{"compound": "AgCd2InS4", "space_group": "Cm", "method": "r²SCAN+rVV10 and r²SCAN", "elastic stiffness C44 [GPa]": 13.4, "elastic stiffness C55 [GPa]": 15.6, "elastic stiffness C66 [GPa]": 12.7, "elastic stiffness C15 [GPa]": 7.4, "elastic stiffness C25 [GPa]": -0.3, "elastic stiffness C35 [GPa]": 1.4}
{"compound": "Sr2CaAg", "space_group": "Pnma", "method": "r2SCAN", "elastic stiffness C11 [GPa]": 33.4, "elastic stiffness C12 [GPa]": 14.3, "elastic stiffness C13 [GPa]": 15.3, "elastic stiffness C22 [GPa]": 26.7, "elastic stiffness C23 [GPa]": 11.4, "elastic stiffness C33 [GPa]": 33.1}
{"compound": "rhombohedral Sc4Co3", "space_group": "R-3m", "method": "r2SCAN", "elastic stiffness C11 [GPa]": 140, "elastic stiffness C12 [GPa]": 43.6, "elastic stiffness C13 [GPa]": 54.9, "elastic stiffness C33 [GPa]": 119, "elastic stiffness C44 [GPa]": 64.5, "elastic stiffness C14 [GPa]": 24.6}
{"compound": "tetragonal RhAl5", "space_group": "I4/mcm", "method": "r2SCAN", "elastic stiffness C11 [GPa]": 178, "elastic stiffness C12 [GPa]": 53.6, "elastic stiffness C13 [GPa]": 75.2, "elastic stiffness C33 [GPa]": 260, "elastic stiffness C44 [GPa]": 32.2, "elastic stiffness C66 [GPa]": 58.1}
{"compound": "orthorhombic SrLaCoO4", "space_group": "Cmcm", "method": "r²SCAN+U", "elastic stiffness C11 [GPa]": 286, "elastic stiffness C12 [GPa]": 90.1, "elastic stiffness C13 [GPa]": 113, "elastic stiffness C22 [GPa]": 293, "elastic stiffness C23 [GPa]": 95.0, "elastic stiffness C33 [GPa]": 283}
{"compound": "triclinic Ca8Fe5W3O24", "space_group": "P-1", "method": "r²SCAN+U", "elastic stiffness C24 [GPa]": -0.8, "elastic stiffness C25 [GPa]": -1.3, "elastic stiffness C26 [GPa]": -2.0, "elastic stiffness C34 [GPa]": 1.5, "elastic stiffness C35 [GPa]": 4.9, "elastic stiffness C36 [GPa]": -2.0}
{"compound": "monoclinic Na2PdP2O7", "space_group": "C2/c", "method": "r2SCAN", "elastic stiffness C44 [GPa]": 40.4, "elastic stiffness C55 [GPa]": 25.9, "elastic stiffness C66 [GPa]": 24.8, "elastic stiffness C15 [GPa]": 10.2, "elastic stiffness C25 [GPa]": -2.0, "elastic stiffness C35 [GPa]": 26.9}
{"compound": "orthorhombic NaH2PO4·2H2O", "space_group": "P2_12_12_1", "method": "r2SCAN", "elastic stiffness C44 [GPa]": 18.2, "elastic stiffness C55 [GPa]": 20.6, "elastic stiffness C66 [GPa]": 10.7}
{"compound": "NiP2O7", "space_group": "P21", "method": "r²SCAN+U", "elastic stiffness C46 [GPa]": -28.3}
{"compound": "CaMg2FeH8", "space_group": "P-3m1", "method": "r2SCAN", "elastic stiffness C11 [GPa]": 139, "elastic stiffness C12 [GPa]": 26.2, "elastic stiffness C13 [GPa]": 25.8, "elastic stiffness C33 [GPa]": 107, "elastic stiffness C44 [GPa]": 49.7, "elastic stiffness C14 [GPa]": 1.2}
{"compound": "monoclinic Na2ZnGeO4", "space_group": "Pc", "method": "r2SCAN", "elastic stiffness C11 [GPa]": 111, "elastic stiffness C12 [GPa]": 40.3, "elastic stiffness C13 [GPa]": 67.4, "elastic stiffness C22 [GPa]": 112, "elastic stiffness C23 [GPa]": 80.4, "elastic stiffness C33 [GPa]": 125}
{"compound": "triclinic K2Cd(SeO4)2·2H2O", "space_group": "P-1", "method": "r2SCAN", "elastic stiffness C45 [GPa]": -4.1, "elastic stiffness C46 [GPa]": -0.1, "elastic stiffness C56 [GPa]": 2.0}
{"compound": "monoclinic PdAu2", "space_group": "C2/m", "method": "r2SCAN", "elastic stiffness C44 [GPa]": 26.4, "elastic stiffness C55 [GPa]": 30.7, "elastic stiffness C66 [GPa]": 52.5, "elastic stiffness C15 [GPa]": 24.0, "elastic stiffness C25 [GPa]": -13.1, "elastic stiffness C35 [GPa]": -19.7}
{"compound": "triclinic Pd13S2", "space_group": "P-1", "method": "r2SCAN", "elastic stiffness C45 [GPa]": -5.7, "elastic stiffness C46 [GPa]": 0.8, "elastic stiffness C56 [GPa]": -1.3}
{"compound": "monoclinic Cu2ZnSiTe2S2", "space_group": "C2", "method": "r2SCAN", "elastic stiffness C11 [GPa]": 112, "elastic stiffness C12 [GPa]": 56.2, "elastic stiffness C13 [GPa]": 43.0, "elastic stiffness C22 [GPa]": 95.7, "elastic stiffness C23 [GPa]": 55.5, "elastic stiffness C33 [GPa]": 107}
{"compound": "hexagonal Mg3RhAg2In3", "space_group": "P-62m", "method": "r2SCAN", "elastic stiffness C11 [GPa]": 132, "elastic stiffness C12 [GPa]": 66.2, "elastic stiffness C13 [GPa]": 54.3, "elastic stiffness C33 [GPa]": 87.8, "elastic stiffness C44 [GPa]": 33.6}
{"compound": "tetragonal CaYNi4Si4", "space_group": "P4/mmm", "method": "r2SCAN", "elastic stiffness C11 [GPa]": 236, "elastic stiffness C12 [GPa]": 58.9, "elastic stiffness C13 [GPa]": 90.5, "elastic stiffness C33 [GPa]": 209, "elastic stiffness C44 [GPa]": 82.8, "elastic stiffness C66 [GPa]": 53.8}
{"compound": "monoclinic Gd3BiO3", "space_group": "C2/m", "method": "r2SCAN", "elastic stiffness C46 [GPa]": 2.0}
{"compound": "monoclinic La2PdSi2", "space_group": "C2/m", "method": "r2SCAN", "elastic stiffness C11 [GPa]": 122, "elastic stiffness C12 [GPa]": 53.1, "elastic stiffness C13 [GPa]": 49.9, "elastic stiffness C22 [GPa]": 129, "elastic stiffness C23 [GPa]": 52.3, "elastic stiffness C33 [GPa]": 117}
{"compound": "K4MnCl6", "space_group": "Im-3m", "method": "r²SCAN+U+rVV10", "elastic stiffness C11 [GPa]": 31.0, "elastic stiffness C12 [GPa]": 7.7, "elastic stiffness C44 [GPa]": 9.5}
{"compound": "VAs2O7", "space_group": "P21", "method": "r²SCAN+U", "elastic stiffness C11 [GPa]": 155, "elastic stiffness C12 [GPa]": 37.8, "elastic stiffness C13 [GPa]": 45.4, "elastic stiffness C22 [GPa]": 82.3, "elastic stiffness C23 [GPa]": 54.5, "elastic stiffness C33 [GPa]": 82.3}
{"compound": "tetragonal BaAu2InSn", "space_group": "I-4m2", "method": "r2SCAN", "elastic stiffness C11 [GPa]": 96.6, "elastic stiffness C12 [GPa]": 33.1, "elastic stiffness C13 [GPa]": 57.1, "elastic stiffness C33 [GPa]": 83.9, "elastic stiffness C44 [GPa]": 31.3, "elastic stiffness C66 [GPa]": 19.5}
{"compound": "monoclinic Ba2SrAl2P4", "space_group": "C2/m", "method": "r²SCAN+rVV10", "elastic stiffness C11 [GPa]": 93.1, "elastic stiffness C12 [GPa]": 20.7, "elastic stiffness C13 [GPa]": 21.5, "elastic stiffness C22 [GPa]": 106, "elastic stiffness C23 [GPa]": 27.9, "elastic stiffness C33 [GPa]": 92.6}
{"compound": "monoclinic Ba6RhIn2", "space_group": "P2_1/c", "method": "r2SCAN", "elastic stiffness C46 [GPa]": 0.4}
{"compound": "hexagonal La3Rh2In4", "space_group": "P-6", "method": "r2SCAN", "elastic stiffness C11 [GPa]": 104, "elastic stiffness C12 [GPa]": 52.7, "elastic stiffness C13 [GPa]": 69.2, "elastic stiffness C33 [GPa]": 102, "elastic stiffness C44 [GPa]": 41.8}
{"compound": "monoclinic PdRh3Te8", "space_group": "C2/m", "method": "r²SCAN+rVV10", "elastic stiffness C46 [GPa]": 7.5}
{"compound": "Fr2AgScBr6", "space_group": "Fm-3m", "method": "r²SCAN+rVV10", "elastic stiffness C11 [GPa]": 47.0, "elastic stiffness C12 [GPa]": 20.8, "elastic stiffness C44 [GPa]": 12.1}
{"compound": "orthorhombic Cu4Ge3SiO12", "space_group": "Pmm2", "method": "r²SCAN+rVV10", "elastic stiffness C44 [GPa]": 26.3, "elastic stiffness C55 [GPa]": 30.4, "elastic stiffness C66 [GPa]": 40.2}
{"compound": "monoclinic LaCuS2", "space_group": "P2_1/c", "method": "r2SCAN", "elastic stiffness C46 [GPa]": -4.4}
{"compound": "tetragonal SrAu8Al4", "space_group": "I4/mmm", "method": "r2SCAN", "elastic stiffness C11 [GPa]": 174, "elastic stiffness C12 [GPa]": 96.2, "elastic stiffness C13 [GPa]": 79.1, "elastic stiffness C33 [GPa]": 147, "elastic stiffness C44 [GPa]": 8.2, "elastic stiffness C66 [GPa]": 38.1}
{"compound": "cubic AlN", "space_group": "F-43m", "method": "r2SCAN", "elastic stiffness C11 [GPa]": 308, "elastic stiffness C12 [GPa]": 162, "elastic stiffness C44 [GPa]": 196}
{"compound": "VFe6Ge", "space_group": "P4/mmm", "method": "r2SCAN", "elastic stiffness C11 [GPa]": 236, "elastic stiffness C12 [GPa]": 25.0, "elastic stiffness C13 [GPa]": 143, "elastic stiffness C33 [GPa]": 215, "elastic stiffness C44 [GPa]": 109, "elastic stiffness C66 [GPa]": 31.2}